Simulation summary

Formula; Space group; Functional; Remark; Result
ordered CdS0.75Se0.25; Pm; Stillinger-Weber (force field); -; volume of the unit cell (16 atoms) 408.3 Å³
ordered Ti0.5Zr0.5C; P4/mmm; PET-MAD-S 1.6 (machine-learned potential); -; "volume of the unit cell 47.21 Å³; number of atoms in the cell 4"
Ni; Fm-3m; DFT (LDA); -; "volume of the unit cell 40.19 Å³; number of atoms in the cell 4"
Ag3Au2Zn; P4/mmm; DFT (r2SCAN); -; "volume of the unit cell 102.0 Å³; number of formula units Z 1; volume per atom 17.00 Å³"
Mg2CdTe3; Cc; r2SCAN+rVV10; -; volume of the unit cell (Z = 4) 810.5 Å³
Ba6PtAu2In; R3; DFT (r2SCAN); -; "volume of the unit cell (hexagonal axes) 1352 Å³; number of formula units Z 3; volume per atom 45.08 Å³"
RuIrGeSi; P4mm; DFT-PBEsol; -; "volume of the unit cell 53.48 Å³; number of atoms in the cell 4"
Zn2GaBiO6; R3; Hartree-Fock+SOC; -; "volume of the unit cell (hexagonal axes, Z = 3) 324.7 Å³; volume per atom 10.82 Å³"
TiIn; Pm-3m; DFT-PBE; -; "volume of the unit cell 38.83 Å³; number of atoms in the cell 2"
La4AsPTe2; Pmm2; DFT (r2SCAN); -; "volume of the unit cell 252.1 Å³; number of atoms in the cell 8"
LuTaGe4; Amm2; hybrid DFT (HSE06); -; volume of the unit cell (Z = 2) 216.6 Å³
TiTaGe2Si2; C2; PET-OMAD-S (machine-learned potential); -; "volume of the unit cell 178.3 Å³; number of formula units Z 2"
ordered In0.75Ga0.25As0.5Sb0.5; Fmm2; PET-MAD-S 1.6 (machine-learned potential); -; "volume of the unit cell 960.7 Å³; number of atoms in the cell 32"
La3Ge7; Cmmm; PET-MAD-S 1.6 (machine-learned potential); -; volume of the unit cell (Z = 2) 467.2 Å³
CrRu2In; R-3m; MACE-MPA-0 (machine-learned potential); not the ground state; volume of the unit cell (hexagonal axes, 12 atoms) 183.1 Å³
SnGe3Se4; Pmmm; PET-MAD-S 1.6 (machine-learned potential); -; "volume of the unit cell 189.5 Å³; number of formula units Z 1; volume per atom 23.69 Å³"
RhSn; P63/mmc; PET-OMat-S (machine-learned potential); -; "volume of the unit cell 78.45 Å³; number of formula units Z 2"
MgBe2S3; Cc; DFT (r2SCAN); -; "volume of the unit cell (Z = 4) 405.0 Å³; volume per atom 16.87 Å³"
Cu2SiS3; Cmc21; PET-OMat-S (machine-learned potential); -; volume of the unit cell (24 atoms) 427.5 Å³
Fe8Co7Pd; P4/mmm; EAM (force field); -; volume of the unit cell (16 atoms) 185.3 Å³
ordered In0.5Al0.5As0.5Sb0.5; P2221; DFT (LDA); -; volume of the unit cell (8 atoms) 222.1 Å³
Sc2HfN3; Immm; rMS-RPBEl; -; volume of the unit cell (Z = 2) 138.9 Å³
Ba2P2PoS5; P1; r2SCAN+rVV10; -; "volume of the unit cell (Z = 2) 561.6 Å³; volume per atom 28.08 Å³"
Hf3SnO8; Pmm2; DFT-PBEsol; -; "volume of the unit cell (12 atoms) 133.4 Å³; volume per atom 11.12 Å³"